DFT results

We ran r2SCAN on Zr2Ni3PtSi4 (space group P-4m2) and found that its unscreened plasma energy of free electrons is 3.43 eV, its least unscreened plasma energy over polarisations is 2.52 eV, its lowest plasmon is 19.63 eV, its sunlight absorbed by an opaque piece is 48 %, its daylight through a 10 nm film is 20 % and its width of hyperbolic range is 0.00 eV.
We ran r2SCAN with spin–orbit coupling on electrons in F6 Ga1 In1 Mg1 (space group P312) and found that its highest power factor over relaxation time (300 K) is 15 ×10¹⁰ W/(m K² s), its highest power factor over relaxation time (600 K) is 37 ×10¹⁰ W/(m K² s) and its highest power factor over relaxation time (900 K) is 55 ×10¹⁰ W/(m K² s).
When B2 Co1 O6 Sn1 (space group R3̄) is calculated with r2SCAN+U, the rms displacement along one axis at 0 K (Co) is 0.040 Å, the rms displacement along one axis at 0 K (Sn) is 0.030 Å, the rms displacement along one axis at 0 K (B) is 0.050 Å and the rms displacement along one axis at 0 K (O) is 0.052 Å.
When CdSb2 (space group I4122) (temperature: 600, bands: hse06, carriers: electrons, doping: 19) is calculated with r2SCAN's bands fitted to HSE06's (with spin-orbit coupling), the band gap of the bands used, in HSE06 with spin-orbit coupling is 0.34 eV.
We ran r2SCAN on Ca2LaNi8Pt (space group R-3m) and found that its nearest neighbours (Ni–Ni) is 2.42 Å, its nearest neighbours (Ni–Pt) is 2.61 Å, its nearest neighbours (La–Ni) is 2.89 Å and its nearest neighbours (Ca–Ni) is 2.94 Å.
We ran QSGW on O6 Sr1 Te1 Zr1 (space group P312) and found that its calculated smallest direct gap is 6.427 eV.
We ran r2SCAN on the 119Sn Mössbauer spectrum of LaMgPd4Sn2 (space group R-3m) and found that its isomer shift against CaSnO3 or SnO2 (Sn) is 1.59 mm/s, its quadrupole splitting (Sn) is -0.31 mm/s, its field gradient Vzz (Sn) is 3.72 ×10²¹ V/m² and its field gradient's asymmetry (Sn) is 0.00.
We ran r2SCAN+rVV10 on C10H6AgNO2 (space group C2/c) and found that its mean electron mass is 4.90 m_e.